Simulation summary

Calculations on monolayer phosphorene on Pt(100) with r2SCAN+rVV10 yield a work of adhesion W$_{adh}$ for rigid separation of 3.231 J/m2, an equilibrium interlayer distance d$_{eq}$ of 2.031 angstrom, a work function Φ of the contact of 5.814 eV and a vacuum level with the sheet relative to that without it of -1.433 eV.